Simulation summary

Formula	Space group	Case	Functional	γ_el [mJ/(mol K²)]
Ca₄Mg₂Co₃Rh	C2	-	PBEsol+DMFT	83.57
NbCo₂Ir	Fm3̄m	on the lattice of NbCo2Al	PBEsol+DMFT	87.60
A15 V₃Sn	-	-	PBEsol+DMFT	20.932
Mo₄GeC₂As	P6̄m2	on the lattice of Cr4GeC2As	PBEsol+DMFT	10.120